Calculated properties

Be2Se5Zn3 (R3m) was studied in r2SCAN+D4, where its cell volume V (hexagonal axes) equals 609.6 Å³ and its number of formula units Z equals 3.
Within DFT-r2SCAN, Cu2MgZr5 (P4/mmm) is found to have a cell volume V of 159.9 Å³ and a number of atoms in the cell of 8.
CdK2SiTe4 (I-42m) was studied in DFT-PBEsol, where its cell volume V (16 atoms) equals 510.4 Å³.
GeSc2Se2Te2 (Imm2) was studied in PET-OMAD-S (machine-learned potential), where its cell volume V (Z = 2) equals 355.9 Å³.
Within DFT-HSE06, ZnAl2GeP4 (I-42m) is found to have a cell volume V (16 atoms) of 325.3 Å³ and a volume per atom of 20.33 Å³.
AgHf (P4/nmm) was studied in rMS-RPBEl, where its cell volume V equals 76.82 Å³ and its number of formula units Z equals 2.
AlB2-type B2Y was studied in rSCAN, where its cell volume V equals 36.21 Å³ and its number of atoms in the cell equals 3.
Within r2SCAN+rVV10, I2InNa (R-3m) is found to have a cell volume V (hexagonal axes, 12 atoms) of 443.8 Å³.
Within DFT-PBEsol, Cu4In2ScTi (P4/mmm) is found to have a cell volume V of 126.3 Å³ and a number of formula units Z of 1.
P2SSe3Zr4 (Pm) was studied in rVV10, where its cell volume V equals 225.0 Å³ and its number of atoms in the cell equals 10.
Within HSEsol, Cs2CuS4Ta (Fddd) is found to have a cell volume V (64 atoms) of 1938 Å³ and a volume per atom of 30.28 Å³.
Al4Ca3Sn2 (P-62m) was studied in DFT-r2SCAN, where its cell volume V equals 213.8 Å³ and its number of atoms in the cell equals 9.
Within DFT-r2SCAN, Ge2PSc6Te3 (C2/m) is found to have a cell volume V of 549.0 Å³ and a number of formula units Z of 2.
Within rigid-ion Morse (force field), Ca2O3Sr (P-3m1) is found to have a cell volume V (Z = 1) of 87.86 Å³ and a volume per atom of 14.64 Å³.
Within DFT-PBE, CHfN2Zr2 (I4/mmm) is found to have a cell volume V of 147.4 Å³ and a number of formula units Z of 2.
Within DFT-PBEsol, Cu3Mg2CdSb4 (P-42m) is found to have a cell volume V (10 atoms) of 240.4 Å³.
Within DFT-PBEsol, FeMn (P-6m2) is found to have a cell volume V (Z = 1) of 20.06 Å³.
Within r2SCAN+rVV10, Hf2NPSe (P-3m1) is found to have a cell volume V of 881.0 Å³, a number of formula units Z of 10 and a volume per atom of 17.62 Å³.
Within vdW-DF3-opt1, Cd2HN (R-3m) is found to have a cell volume V (hexagonal axes) of 160.4 Å³ and a number of formula units Z of 3.
Within DFT-r2SCAN, Au4InZn2 (Cmcm) is found to have a cell volume V of 498.7 Å³, a number of formula units Z of 4 and a volume per atom of 17.81 Å³.
Within DFT-r2SCAN, Ni3Fe2Te2O12 (R3) is found to have a cell volume V (hexagonal axes, Z = 3) of 595.1 Å³.
Within r2SCAN+rVV10, C23H40N2O5 (P1) is found to have a cell volume V of 596.4 Å³ and a number of formula units Z of 1.
Within PBE+D3(BJ), As2PbSi (R3m) is found to have a cell volume V (hexagonal axes) of 340.1 Å³ and a number of formula units Z of 3.
Within AM05, C2HfSi (P3m1) is found to have a cell volume V of 51.70 Å³ and a number of formula units Z of 1.